Computed values

At the DFT-r2SCAN level, La3Ni3Al (Cmcm, #63) shows a unit cell volume (28 atoms) of 602.0 Å³ and a volume per atom of 21.50 Å³.
At the DFT-r2SCAN level, Ag2Au4Zn3 (C2/m, #12) shows a unit cell volume (Z = 2) of 292.7 Å³ and a volume per atom of 16.26 Å³.
According to HSE06+D3, YInTeSe (R3m, #160) has a unit cell volume (hexagonal axes, Z = 3) of 352.2 Å³.
According to PET-MAD-S 1.6 (machine-learned potential), Cu8LiZn5 (C2/m, #12) has a unit cell volume of 342.3 Å³, a number of formula units Z of 2 and a volume per atom of 12.22 Å³.